First-principles data

r²SCAN run on TiAuIn (F-43m), (311) surface, ending in Au over In and, on the other side, ending in Ti over In finished: mean surface energy γ = 1.54 J m-2, mean surface stress (fxx + fyy)/2 (tension positive) = 0.5 N/m
r²SCAN run on Ca5Ni15B4 (P6_3/mmc), (10-11) surface plane, top layer Ca, then 3 Ni and, on the other side, top layer CaNi, then B finished: mean surface energy γ = 1.79 J m-2, mean surface stress (fxx + fyy)/2 (tension positive) = 1.4 N/m
r²SCAN run on Ti3TaO8 (P2), (010) surface plane, top layer 2 O, then Ti finished: mean surface energy γ = 1.26 J m-2, mean surface stress (fxx + fyy)/2 (tension positive) = 2.0 N/m
r²SCAN run on IrPt3Si4 (Pm), (001) surface, ending in Si over Pt, Pt, Si, Si and Pt and, on the other side, ending in Si over Ir finished: mean surface energy γ = 1.70 J m-2, mean surface stress (fxx + fyy)/2 (tension positive) = 2.1 N/m
r²SCAN run on TiCuB (Cmcm), (110) surface plane, top layer Ti, then Ti and, on the other side, top layer Cu, then B finished: mean surface energy γ = 3.11 J m-2, mean surface stress (fxx + fyy)/2 (tension positive) = 1.3 N/m
r²SCAN run on Ca4Ag3Bi (R-3m), (0001) surface, ending in Ag over Ca and, on the other side, ending in Ca over Bi finished: mean surface energy γ = 0.60 J m-2, mean surface stress (fxx + fyy)/2 (tension positive) = 0.3 N/m
r²SCAN run on full-Heusler Fe2NbAl, (111) surface plane, top layer Fe, then Al and, on the other side, top layer Nb, then Fe finished: mean surface energy γ = 3.52 J m-2, mean surface stress (fxx + fyy)/2 (tension positive) = 2.8 N/m
r²SCAN+rVV10 run on AgAlSiSe4 (I-4), (110) surface plane, top layer a half-occupied layer of Se, then Al and, on the other side, top layer a half-occupied layer of Se, then AgSiSe2 finished: mean surface energy γ = 0.82 J m-2, mean surface stress (fxx + fyy)/2 (tension positive) = 0.8 N/m
r²SCAN+rVV10 run on niobium triselenide (P2_1/m), (100) surface plane, top layer Se, then Se, Se and Nb and, on the other side, top layer Se, then Se finished: mean surface energy γ = 0.33 J m-2, mean surface stress (fxx + fyy)/2 (tension positive) = 0.3 N/m
r²SCAN run on Ba2La3Si7 (P-62m), (11-20) surface plane, top layer a half-occupied layer of La, then Ba2Si and, on the other side, top layer a half-occupied layer of La, then La finished: mean surface energy γ = 0.94 J m-2, mean surface stress (fxx + fyy)/2 (tension positive) = 0.9 N/m
r²SCAN run on BaSrLaBiO6 (P-1), (001) surface plane, top layer 2 O, then LaBi and, on the other side, top layer O, then BaSr, O and O finished: mean surface energy γ = 0.89 J m-2, occupied surface-state energy relative to the VBM = 0.39 eV, E_CBM − ESS (lowest unoccupied surface state) = 0.73 eV, mean surface stress (fxx + fyy)/2 (tension positive) = 0.6 N/m
r²SCAN+rVV10 run on La4SnBi2 (I-42d), (001) surface plane, top layer a half-occupied layer of La, then Sn and, on the other side, top layer a half-occupied layer of La, then 2 Bi finished: mean surface energy γ = 0.94 J m-2, mean surface stress (fxx + fyy)/2 (tension positive) = 0.2 N/m